Computed values

CaBi2SnO6 (R3), +1% uniaxial strain along [11-20]; SCAN+rVV10; cell volume per atom 15 Å³ per atom
Zr4CN3 (R-3m), at 9 GPa; DFT (r2SCAN); cell volume per atom 12 Å³ per atom
Rb2MgSiTe2Se2 (Fmm2); r2SCAN+rVV10; cell volume per atom 31 Å³ per atom
V3WCN2 (Imm2), -2.4% biaxial strain in the (010) plane; DFT (PBEsol); cell volume per atom 9 Å³ per atom
Y2CoNi4Si3 (P-4m2); PET-OMat-S (machine-learned potential); cell volume per atom 15 Å³ per atom
FeCoZn (P63/mmc); PET-OMat-S (machine-learned potential); cell volume per atom 12 Å³ per atom
RuSi4P4 (P1); MACE-MPA-0 (machine-learned potential); cell volume per atom 17 Å³ per atom
Mg2Pd2Ga (C2/c); DFT (r2SCAN); cell volume per atom 17 Å³ per atom